Computed values

According to r2SCAN+U, the tetragonal NbVO<sub>4</sub>(110) surface (I4<sub>1</sub>md, No. 109) (terminated by 2 O over NbV, from the bulk band edges) has a surface ionization energy of 6.31 eV.
According to SCAN, a free-standing 2D crystal of hexagonal PbAt<sub>2</sub> (P6<sub>3</sub>mc, No. 186) (1 layer thick) has a surface ionization energy of 6.12 eV.
According to HSE06 hybrid DFT, the orthorhombic CrVO<sub>4</sub>(010) surface (terminated by half a plane of Cr over 2 O, from the bulk band edges) has a surface ionization energy of 8.99 eV.
At the HSE06 hybrid DFT level, the (211) surface of LuCu2O4 (I41/a) (ending in Cu over O, from the bulk band edges) shows a surface ionization energy of 5.15 eV.
At the r2SCAN+rVV10 level, the orthorhombic ordered CdTe<sub>0.75</sub>Se<sub>0.25</sub>(001) surface (Pmm2, No. 25) (terminated by half a plane of Cd over TeSe, from the bulk band edges) shows a surface ionization energy of 5.37 eV.
According to r2SCAN meta-GGA, the tetragonal AgAlGeO<sub>4</sub>(110) surface (I-4, No. 82) (terminated by O over AgAl, from the bulk band edges) has a surface ionization energy of 7.20 eV.
According to HSE06 hybrid DFT, the (10-2) surface of AgPO3 (P21/c) (ending in O over O and AgO, from the bulk band edges) has a surface ionization energy of 7.81 eV.
According to HSE06 hybrid DFT, the (110) surface of cubic BaSnO3 (Pm-3m) (ending in half a plane of O over BaSnO, from the bulk band edges) has a surface ionization energy of 7.55 eV. Experiment gives BaSnO3 (Pm-3m) a surface ionisation energy of 7.01 eV.
At the HSE06 hybrid DFT level, the MgSc<sub>2</sub>Se<sub>4</sub> spinel(111) surface (terminated by half a plane of Sc over Mg, from the bulk band edges) shows a surface ionization energy of 5.70 eV.
According to MS0, a free-standing 2D crystal of hexagonal GeI<sub>2</sub> (P6<sub>3</sub>mc, No. 186) (1 layer thick) has a surface ionization energy of 6.00 eV.
At the HSE06 hybrid DFT level, the (101) surface of NbBO4 (I41/amd) (ending in BO over O, from the bulk band edges) shows a surface ionization energy of 8.12 eV.
At the r2SCAN meta-GGA level, the orthorhombic BaTbCuSeS<sub>2</sub>(101) surface (Pnma, No. 62) (remark: 4f levels left out) shows a surface ionization energy of 4.83 eV.
At the HISS level, the (110) surface of Li2UBr6 (C2/m) (11.3 Å film) shows a surface ionization energy of 8.35 eV.
According to HSE06 hybrid DFT, the monoclinic SiSeS(001) surface (C2/m, No. 12) (terminated by Se over S, from the bulk band edges) has a surface ionization energy of 6.35 eV.
At the HSE06 hybrid DFT level, the monoclinic AgPtF<sub>5</sub>(13-1) surface (C2/c, No. 15) (terminated by half a plane of F over F, half a plane of F and F, from the bulk band edges) shows a surface ionization energy of 8.68 eV.
According to HSE12, the (100) surface of VBiO3 (Pnma) (8.4 Å film) (remark: doubtful: this k-mesh is coarse for a metal) has a surface ionization energy of 5.51 eV.
At the r2SCAN meta-GGA level, the orthorhombic ScSbO<sub>4</sub>(100) surface (Cmmm, No. 65) shows a surface ionization energy of 7.72 eV.
At the r2SCAN+rVV10 level, the tetragonal MgCdSn<sub>2</sub>As<sub>4</sub>(110) surface (I-4, No. 82) (terminated by CdSnAs<sub>2</sub> over MgSnAs<sub>2</sub>, from the bulk band edges) shows a surface ionization energy of 5.30 eV.
According to TM, the (11-20) ScTlGeBr6 surface (P312, trigonal) (14.0 Å thin film) has a surface ionization energy of 6.47 eV.
According to r2SCAN meta-GGA, the monoclinic Gd<sub>5</sub>Ru<sub>2</sub>O<sub>12</sub>(100) surface (C2/m, No. 12) (terminated by 2 Gd over 2 O, from the bulk band edges) has a surface ionization energy of 3.38 eV.
According to HISS, the trigonal Li<sub>2</sub>PbF<sub>6</sub>(11-20) surface (P-31m, No. 162) (thickness t = 7.6 Å) has a surface ionization energy of 10.04 eV.
At the DFT (PBEsol) level, the monoclinic Na<sub>2</sub>ZrSe<sub>3</sub>(010) surface (C2/m, No. 12) (thickness t = 6.0 Å) shows a surface ionization energy of 5.52 eV.
According to HSE06 hybrid DFT, the (11-20) surface of GaAlSe3 (R3c) (12.9 Å film) (remark: doubtful: the cells may differ in a second way, such as a distortion that only some of them made, so their differences needn't come from the stated change) has a surface ionization energy of 6.66 eV.
According to r2SCAN meta-GGA, the (110) surface of rock-salt CaO (Fm-3m) (ending in CaO over CaO, from the bulk band edges) has a surface ionization energy of 4.39 eV.
At the HSE06 hybrid DFT level, the (11-20) surface of Ba3MgPtO6 (R-3c) (ending in 2 Ba over 2 O, from the bulk band edges) shows a surface ionization energy of 3.64 eV.
According to r2SCAN+U, the low-temperature orthorhombic La<sub>2</sub>NiO<sub>4</sub>(110) surface (terminated by half a plane of Ni over La, from the bulk band edges) has a surface ionization energy of 3.20 eV.
According to r2SCAN meta-GGA, the trigonal Sr<sub>3</sub>ZnTa<sub>2</sub>O<sub>9</sub>(10-11) surface (P-3m1, No. 164) (terminated by half a plane of ZnO<sub>2</sub> over SrO, from the bulk band edges) has a surface ionization energy of 5.88 eV.
At the r2SCAN meta-GGA level, the calcite-type ScBO<sub>3</sub>(10-14) surface (R-3c, No. 167) shows a surface ionization energy of 7.10 eV.
At the r2SCAN meta-GGA level, the hexagonal Be<sub>3</sub>SiS<sub>5</sub>(10-10) surface (P6<sub>3</sub>mc, No. 186) shows a surface ionization energy of 6.37 eV.
According to r2SCAN meta-GGA, the monoclinic Y<sub>2</sub>ZnO<sub>4</sub>(311) surface (C2/m, No. 12) (terminated by ZnO (out of Y<sub>2</sub>ZnO<sub>4</sub>) over Y<sub>2</sub>O<sub>3</sub> (out of Y<sub>2</sub>ZnO<sub>4</sub>) and Y<sub>2</sub>ZnO<sub>4</sub>, from the bulk band edges) has a surface ionization energy of 5.93 eV.
At the HSE06 hybrid DFT level, the monoclinic K<sub>2</sub>Co(CO<sub>3</sub>)<sub>2</sub>·4H<sub>2</sub>O(10-1) surface (P2<sub>1</sub>/c, No. 14) (terminated by 2 H over half a plane of O<sub>4</sub>H<sub>4</sub>, O and KC, from the bulk band edges) shows a surface ionization energy of 5.78 eV.
At the r2SCAN+D4 level, the orthorhombic CsK<sub>2</sub>Br<sub>3</sub>(010) surface (Immm, No. 71) (thickness t = 6.9 Å) shows a surface ionization energy of 6.02 eV.